Simulation summary

With LDA, we obtain for LiAl(CN2)2 [Pnnm] a magnetic moment of 0.00 μB per formula unit.
With SCAN, we obtain for 211 MAX phase Ti2AlC a total spin moment per formula unit of 0.00 μB.
With r²SCAN, we obtain for BaSrTl6 [P4/mmm] a total magnetic moment of 0.00 μB per formula unit.
Calculations on BaSrIrO4 [I4mm] with PBEsol yield a magnetic moment of 0.39 μB per formula unit.
Calculations on Sc3FeO [Pm-3m] with LDA+SOC (remark: another spin order may be lower) yield a net moment of 1.25 μB/formula unit.
Calculations on CuCoO3 [P-1] with r2SCAN+U+rVV10 yield a net magnetic moment of 0.00 μB per formula unit.
Calculations on In2MnFeO6 [P-6m2] with PBE (remark: other calculations of this phase find no net moment) yield a magnetic moment of 8.61 μB/formula unit.
Calculations on CsRb(SCN)2 [P1] with r²SCAN yield a net magnetic moment of 0.00 μB/formula unit.
Calculations on MgMoPt [F-43m] with r²SCAN yield a net magnetic moment per formula unit of 0.00 μB.
Calculations on Na4LiAu3O4 [Cm] with r2SCANh yield a total spin moment of 0.00 μB/formula unit.
With vdW-DF-cx, we obtain for L12 Fe3Pt [Pm-3m] a magnetic moment of 8.10 μB per formula unit.
With HSE06, we obtain for ZnBe2Te3 [Cc] a net moment per formula unit of 0.00 μB.
With r2SCAN+rVV10, we obtain for CaAlSiH [P3m1] a total spin moment per formula unit of 0.00 μB.
Calculations on ZrV2Te6 [C2/m] with optB88-vdW yield a magnetic moment of 2.78 μB/formula unit.
With r²SCAN, we obtain for Co2PdPt3 [P4/mmm] a magnetic moment of 5.62 μB per formula unit.
With r2SCAN+rVV10, we obtain for C12H10CoN6O6 [P21/c] a total magnetic moment per formula unit of 3.00 μB.
Calculations on HgCdO2 [P6_3/mmc] with r2SCAN+rVV10 yield a total spin moment per formula unit of 0.00 μB.
With r²SCAN, we obtain for MnFe2P [I-4] a total spin moment per formula unit of 7.91 μB.
With r2SCAN+SOC, we obtain for CrCoPd2 [P4/mmm] (remark: another spin order may be lower) a magnetic moment of 5.64 μB/formula unit.
Calculations on FeN [I4/mmm] with LDA+U yield a total magnetic moment of 0.00 μB per formula unit.
With r²SCAN, we obtain for PbCu2SiTe4 [I-42m] a magnetic moment of 0.00 μB per formula unit.
With r²SCAN, we obtain for CaIr2O4 [Fd-3m] a total spin moment of 0.00 μB per formula unit.
With LDA, we obtain for Ba2FeCoO6 [Fm-3m] (remark: another spin order may be lower) a total magnetic moment of 5.96 μB per formula unit.
Calculations on HfTi4N4 [I4/m] with r²SCAN yield a total magnetic moment per formula unit of 0.00 μB.